Simulation summary

When K₃Sr₂RuO₆ (C2/m, No. 12) is calculated with r²SCAN shifted to the HSE06 gap, the refractive index at 589 nm nearly normal to the ab plane is 2.01, the refractive index for 589 nm light polarised at an angle of 6° to the a-axis is 2.07 and the RI at 589 nm (along b) is 2.08.

When K₂HfSnS₄ (P2/m, No. 10) is calculated with r²SCAN+rVV10, the E_hull is 23 meV per atom, the E_coh is 4.45 eV per atom, the crystallographic density Dx is 4.25 g cm⁻³ and the ΔHf (incl. SOC) is -1.404 eV per atom.

When PtS₂ (Fd-3m, No. 227) (evaluated at temperature T = 600 K) is calculated with r2SCAN, the wavenumber below which modes carry 50% of the heat in a polycrystal with 100 nm grains is 65 cm-1 and the wavenumber below which modes carry 90% of the heat in a polycrystal with 100 nm grains is 139 cm-1.

When Sm₃GaO₆ (Cmc2₁, No. 36) is calculated with r2SCAN, the powder SHG coefficient is 1.30 pm/V, the d_max for E(2ω) ∥ E(ω) is 2.20 pm/V and the Miller's delta is 0.050 pm/V.

When Rb₂ZnGeTe₄ (I-42m, No. 121) is calculated with r2SCAN, the electron band mass is 0.37 m0.

When Hf3GeC (Cmcm) is calculated with r2SCAN, the intensity reflection coefficient at 450 nm is 42 %, the intensity reflection coefficient at 550 nm is 42 %, the intensity reflection coefficient at 633 nm is 43 % and the intensity reflection coefficient at 650 nm is 44 %.

We ran r2SCAN on the (20-21) surface of Ni3InGa2 (P6/mmm) (no spin) and found that its workfunction is 4.49 eV.

When Ca₂Cu₃Si₅ (Ibam, No. 72) is calculated with r2SCAN, the PDOS(EF) of calcium 3d orbitals per eV per atom of Ca is 0.15, the PDOS(EF) of copper 3d orbitals per eV per atom of Cu is 0.088 and the PDOS(EF) of silicon 3p orbitals per eV per atom of Si is 0.21.

When TaGa3 (I4/mmm) is calculated with HSE06 with spin–orbit coupling, the Seebeck coefficient Sa of the undoped material at 300 K is 0 μV K⁻¹, the Seebeck coefficient Sa of the undoped material at 600 K is -1 μV K⁻¹, the Seebeck coefficient Sa of the undoped material at 900 K is -6 μV K⁻¹, the intrinsic Seebeck coefficient along the c axis at 300 K is -44 μV K⁻¹, the intrinsic Seebeck coefficient along the c axis at 600 K is -56 μV K⁻¹ and the intrinsic Seebeck coefficient along the c axis at 900 K is -48 μV K⁻¹.

When Cu₃ZnTe₄ (P-43m, No. 215) is calculated with r2SCAN, the ratio of absorption cross-section to particle volume for a small sphere suspended in water at wavelengths of 400 to 700 nm is 28 μm²/μm³ and the ratio of absorption cross-section to particle volume for a small sphere suspended in water at wavelengths of 700 to 1350 nm is 11 μm²/μm³.

When molybdenum substituting for arsenic in CuAsO₄ (C2/m, No. 12) (in equilibrium with the host's decomposition products) is calculated with r²SCAN+rVV10 with HSE06 band edges, the formation energy with the Fermi level at midgap is 0.95 eV.

When BaAgInSn₂ (I4mm, No. 107) is calculated with r²SCAN+rVV10, the modulus of rigidity is 19 GPa and the Young's modulus of elasticity is 52 GPa.

When B2 CoGa (Pm-3m, No. 221) is calculated with PBEsol, the e-ph coupling constant is 0.124 and the electronic mean free path at T = 300 K is 28.51 nm.

We ran r2SCAN on Ca₂Zn₃Ge (Fmmm, No. 69) and found that its shortest Zn–Ge bond length is 2.54 angstrom, its shortest Zn–Zn distance is 2.54 angstrom and its shortest Ca–Zn bond length is 3.13 angstrom.

When C₃H₅N₉ (P-1, No. 2) is calculated with r²SCAN+rVV10, the average on-site harmonic force constant for carbon is 862 N/m, the average on-site harmonic force constant for hydrogen is 235 N/m and the average on-site harmonic force constant for nitrogen is 675 N/m.

When Cs2CdCrCl6 (I4/mmm) is calculated with r²SCAN+U+rVV10, the Cs-site Vzz is 0.68 ×10²¹ V/m², the cesium electric field gradient (EFG) asymmetry parameter is 0.00, the Cs NQCC (absolute value) is 0.056 MHz, the highest Cs NQR frequency is 0.012 MHz, the Cd-site Vzz is -10.6 ×10²¹ V/m² and the cadmium electric field gradient (EFG) asymmetry parameter is 0.00.

We ran r2SCAN on Rh₃S₄ (Fd-3m, No. 227) and found that its crystallographic density Dx is 6.15 g cm⁻³.

We ran r2SCAN on MgAu₆In (I4/mmm, No. 139) and found that its optical dielectric constant (real part, 633 nm) is -14 and its imaginary part of the dielectric function at 633 nm is 10.

When ScAuSe₂ (R-3m, No. 166) is calculated with r2SCAN, the calculated smallest valence-to-conduction band gap at the same k-point is 1.264 eV.

We ran r2SCAN on Mg₂O (Fd-3m, No. 227) and found that its calculated energy gap is 0.00 eV.

We ran PET-OMat-S (machine-learned potential) on CoNi₃S₄ (P-43m, No. 215) and found that its bulk modulus B0 is 42 GPa.

When ordered Cs₀.₅K₀.₅NO₃ (C2/c, No. 15) is calculated with r2SCAN, the hole effective mass along [010] is 8.0 m0, the m*h (7° off [101]) is 8.9 m0 and the m*h (6° off [10−1]) is 36 m0.

When fibrous red P (P-1, No. 2) (evaluated at temperature T = 600 K) is calculated with r²SCAN+rVV10, the Λ_median of heat-carrying phonons is 16 nm, the median vg of heat-carrying phonons is 2.9 km/s and the median τph (heat carriers) is 5.2 ps.

When CdIn₂SnAs₄ (I-42m, No. 121) is calculated with r²SCAN+rVV10, the crystallographic density Dx is 5.63 g cm⁻³, the energy above the convex hull of competing phases is 1 meV per atom, the E_coh is 3.06 eV per atom and the D(EF) is 0.00 per eV per atom.